Simulation summary

DFT (PBEsol) gives cubic intermetallic YAgCuPb [F4̄3m] an electronic density of states near the Fermi level (within about 0.2 eV) of 0.335 states/eV per atom, an average Fermi velocity of 8.482 10⁵ m/s, an isotropic shear modulus μ (Hill approximation) of 19.35 GPa, an aggregate Young's modulus Y (VRH) of 53.78 GPa, an elastic constant C11 of 90.93 GPa and an elastic constant C12 of 76.50 GPa.

r2SCAN+SOC gives hexagonal intermetallic LaRh₃Al₂ [P6/mmm] an electronic density of states near the Fermi level (within about 0.2 eV) of 0.513 states/eV per atom.

HSE06 hybrid DFT predicts that orthorhombic intermetallic NiRu₃Co₄ [C222] has an electronic density of states near the Fermi level (within about 0.2 eV) of 0.430 states/eV per atom, a spin polarisation near the Fermi level of -13.80 % and a maximum site-projected spin moment of 2.274 μ_B.

revTPSS gives YRu3AlAs [P-6m2] (remark: doubtful) an electronic density of states near the Fermi level (within about 0.2 eV) of 0.877 states/eV per atom.

DFT-LDA predicts that monoclinic Sn₂TaSe₄Te₂ [C2/m] has an electronic density of states near the Fermi level (within about 0.2 eV) of 0.510 states/eV per atom.

DFT-LDA gives tetragonal intermetallic MnPt₃Ni₄ [P4/mmm] (-1% biaxial strain in the (001) plane) (remark: not the ground state) an electronic density of states near the Fermi level (within about 0.2 eV) of 1.509 states/eV per atom, a spin polarisation near the Fermi level of -15.01 % and a maximum site-projected spin moment of 0.840 μ_B.

DFT (PBEsol) gives rhombohedral vanadium ruthenium cobalt silicide (VRuCoSi₃) [R3m] (-1% biaxial strain in the (0001) plane) an electronic density of states near the Fermi level (within about 0.2 eV) of 0.642 states/eV per atom, a strain energy per atom of 2.465 meV/atom and a mean biaxial stress (tension positive) of -3.121 GPa.

WC predicts that tetragonal intermetallic Ni₃CuAl₄ [P4/mmm] has an electronic density of states near the Fermi level (within about 0.2 eV) of 0.314 states/eV per atom.

BEEF-vdW gives tetragonal tantalum iridium germanide (Ta₂IrGe₂) [P4/mbm] an electronic density of states near the Fermi level (within about 0.2 eV) of 0.819 states/eV per atom.

SOGGA predicts that LaCaSi4 [I-4m2] has an electronic density of states near the Fermi level (within about 0.2 eV) of 0.390 states/eV per atom.

r2SCAN meta-GGA gives monoclinic copper indium tin antimonide (Cu₄In₂SnSb) [Pm] an electronic density of states near the Fermi level (within about 0.2 eV) of 0.319 states/eV per atom.

r2SCAN meta-GGA gives Pd(311) surface (5.8 Å film) an electronic density of states near the Fermi level (within about 0.2 eV) of 2.015 states/eV per atom.